c-boron monoarsenide, +2.25% isotropic strain within the (001) plane by mBJ → calculated band gap 1.28 eV; vs lab value: unstrained BAs (zincblende, F-43m): band gap = 1.82 eV
rhombohedral PaAcC2 (R-3m, rhombohedral) by r²SCAN → density 10.36 g/cm³, energy above competing phases 175 meV/atom, cohesive energy 6.49 eV/atom, states at Fermi level 0.61 per eV per atom
LaNi4Ga (Cmmm) by r²SCAN → volume 14.6 Å³/atom
Bi2SeS2 (Pm), sheet, 2 layers by SevenNet-l3i5+D3(BJ) (machine-learned potential) → cleavage energy 0.35 J/m2